Compound & Symmetry & Functional & Result \\
\hline
V$_{3}$Sn & P4/mmm, tetragonal & DFT (LDA) & unit cell volume 57.70 Å³; number of atoms in the cell 4 \\
SnIBr & Pnma, orthorhombic & r²SCAN+rVV10 & unit cell volume 446.6 Å³; number of atoms in the cell 12; volume per atom 37.22 Å³ \\
InGa7Se7S & P3m1 & r²SCAN+D3(BJ) & unit cell volume 395.0 Å³; number of formula units Z 1; volume per atom 24.69 Å³ \\
rock-salt LaTe & Fm-3m & DFT-PBE & unit cell volume (8 atoms) 272.5 Å³ \\
HfZr2NbN4 & P-6m2 & DFT-PBEsol & unit cell volume 90.47 Å³; number of atoms in the cell 8 \\
Ge$_{4}$STe$_{3}$ & R3m, rhombohedral & OFR2 & unit cell volume (hexagonal axes) 611.6 Å³; number of formula units Z 3 \\
YLuCu$_{2}$Si$_{2}$ & P$\bar{6}$m2, hexagonal & PET-OMat-S (machine-learned potential) & unit cell volume 216.1 Å³; number of formula units Z 2 \\
B$_{6}$N$_{5}$P & Cm, monoclinic & rev-vdW-DF2 & unit cell volume 261.7 Å³; number of formula units Z 2 \\